DFT results

[r2SCAN] LaAu2InSn [P4/nmm]: theoretical band gap with SOC = 0.00 eV
[r2SCAN] orthorhombic ordered TiGe0.5Si1.5 [Pmmn], neutral missing Si atom, site 2b at 0.25 0.75 0.69, Si-rich: defect formation energy = 0.35 eV
[r2SCAN+rVV10] triclinic BaAg2SnSe3S [P1]: principal EFG component Vzz at the Ba site = -2.43 ×10²¹ V/m², quadrupole asymmetry parameter for barium = 0.58, magnitude of the Ba quadrupole coupling constant = 13.8 MHz, highest nuclear quadrupole resonance frequency of barium = 7.30 MHz, principal EFG component Vzz at the Sn site = -1.41 ×10²¹ V/m², quadrupole asymmetry parameter for tin = 0.33
[r2SCAN+rVV10] orthorhombic Ba2MnZrSe5 [Cmc21]: DOS-weighted average of E − E_VBM over occupied Se 4p states = -2.09 eV
[r2SCAN] cubic Pd3Al7 [Im-3m]: cell volume per atom = 16.6 A^3/atom
[r2SCAN+rVV10] La4BiSb2As [P2/m]: total DOS at the Fermi energy calculated with SOC = 0.09 per eV per atom
[r2SCAN] orthorhombic Ba3Pb2(BO3)3Br [C2221]: G-modulus = 24 GPa, elastic modulus = 63 GPa
[r2SCAN+rVV10 with HSE06 band edges] CdS(100) [F-43m] grown on SnSe(010) [Cmcm]: hole barrier from CdS into SnSe = -1.34 eV, electron barrier from SnSe into CdS = 0.279 eV
[r2SCAN+rVV10] monoclinic BiP [C2/m]: ρ × λ (worst axis) = 35.5 ×10⁻¹⁶ Ω m²
[HSE06] trigonal Nb3Br8 [P-3m1]: max. abs. magnetic moment per Nb atom (within atomic spheres) = 0.19 μB
[PBEsol] tetragonal Ba2InO3F [P4/nmm], -1% biaxial strain in the (001) plane (remark: without LO-TO splitting): top zone-centre optical mode = 606 cm-1
[r2SCAN+U] trigonal LiMnTiF6 [P321]: bulk modulus = 82 GPa
[HSE06+BSE] rhombohedral H3SBr [R3m], -3% uniaxial strain along [1-100]: binding energy of the first direct exciton = 0.827 eV, lowest bright exciton energy = 4.974 eV, n_BSE(589 nm) = 2.188
[r2SCAN] M'-LuTaO4, at 600 K: third-order force as a percentage of the second-order force for classical thermal displacements = 20, percent 4-phonon contribution to τ⁻¹ of heat-carrying phonons = 13, percentage of κ_lat carried by phonon coherences = 20
[r2SCAN] hexagonal La2O2S [P63/mmc]: rate of change of the band gap with pressure = 23.2 meV/GPa, theoretical derivative of the band gap with respect to ln V = -2.42 eV, theoretical change in the smallest direct energy gap per unit volumetric strain = -2.92 eV, B = 104 GPa
[r2SCAN] orthorhombic-I ZrO2 [Pbca], (121) face, outermost layer O, subsurface 4 O, from the bulk band edges: E_vac − E_VBM = 7.39 eV
[r2SCAN] tetragonal RuOF [P42/m]: principal EFG component Vzz at the Ru site = -9.03 ×10²¹ V/m², quadrupole asymmetry parameter for ruthenium = 0.31, magnitude of the Ru quadrupole coupling constant = 100 MHz, highest nuclear quadrupole resonance frequency of ruthenium = 29.6 MHz, principal EFG component Vzz at the O site = -7.23 ×10²¹ V/m², quadrupole asymmetry parameter for oxygen = 0.14
[r2SCAN] ScGaSn2 [P4/mmm]: principal EFG component Vzz at the Sc site = 0.05 ×10²¹ V/m², quadrupole asymmetry parameter for scandium = 0.00, magnitude of the Sc quadrupole coupling constant = 0.274 MHz, highest nuclear quadrupole resonance frequency of scandium = 0.059 MHz, principal EFG component Vzz at the Ga site = 5.70 ×10²¹ V/m², quadrupole asymmetry parameter for gallium = 0.00
[HSE06] Hf0.619Pt0.381Se2 [P-3m1], disordered solid solution: theoretical energy band gap = 1.18 eV
[HSE06] monoclinic HgGeS [P21/m]: theoretical energy band gap = 0.92 eV
[r2SCAN] orthorhombic Sc3Pt3Zn [Cmcm]: ε2 at 3 eV excluding the intraband (Drude) term = 10, ε2 at 5 eV excluding the intraband (Drude) term = 9.2
[r2SCAN+rVV10] tetragonal In2AlSb3 [I-4m2], (100) face, outermost layer In2AlSb3, subsurface In2AlSb3, from the bulk band edges: E_vac − E_VBM = 4.80 eV
[r2SCAN] trigonal RbAg3Cd(CN)6 [P312]: high-frequency dielectric constant = 2.80, lattice contribution to the permittivity ε_latt = 2.02, index of refraction (n) = 1.67, linear birefringence = 0.052, sub-bandgap reflectance = 0.063, electronic polarizability = 32.0 Å³ per formula unit
[r2SCAN] monoclinic AcTiO3Cl [C2/m]: energy above the convex hull = 37 meV atom⁻¹, crystal binding energy relative to isolated atoms = 6.39 eV atom⁻¹, volumetric mass density = 5.62 g/cm^3, SOC-corrected formation energy = -3.387 eV atom⁻¹
[r2SCAN] Zr2MnIr [P4/mmm]: ρ × λ (worst axis) = 105 ×10⁻¹⁶ Ω m²
[r2SCAN+rVV10 shifted to the HSE06 gap] Cs3Sc2PuS6 [C2/m]: static index of refraction (electronic only) = 2.23, high-frequency dielectric constant = 4.96, refractive index n (λ = 589 nm) = 2.36, long-wavelength refractive-index anisotropy = 0.127, birefringence at a wavelength of 589 nm = 0.192, optical absorption edge at 1 μm⁻¹ (direct transitions only) = 2.48 eV
[r2SCAN with HSE06 band edges] rhombohedral Sr2O(CN2) [R-3m], Y substituting for Sr, in the growth that favours it most (remark: further charges may be stable): defect formation energy of the +1 charge state for EF at the valence band edge = -2.52 eV, defect formation energy of the -1 charge state for EF at the valence band edge = 6.70 eV
[r2SCAN] Sc4Pt3In [P4/mmm]: energy width ΔE of the hyperbolic window = 0.00 eV, mean interband ε″ (800–2500 nm) = 25
[r2SCAN+rVV10] tetragonal La2CuSb4 [P-4m2]: occupation n_5s per Sb atom = 1.6, band center ε_5s − EF of occupied Sb states = -9.02 eV, occupation n_5p per Sb atom = 3.5, band center ε_5p − EF of occupied Sb states = -2.32 eV
[r2SCAN+rVV10 with HSE06 band edges] NiAl(110) [Pm-3m]/MgPdF6(21-3-2) [R-3] interface (remark: this method failed a lab check: a barrier's change between two metals on one substrate): n-type SBH = 1.03 eV, p-type SBH = 3.21 eV
[r2SCAN] hexagonal Ba2Mg6Ag3 [P-62m]: cell volume per atom = 27.9 A^3/atom
[r2SCAN] orthorhombic Sc3Zr2Zn3 [Immm]: mean interband ε″ (800–2500 nm) = 34